With r2SCAN meta-GGA, we obtain for monoclinic Rb2AcLaSe4 in P2/m an avg. NN distance at the Rb site (6 neighbors) of 3.514 Å.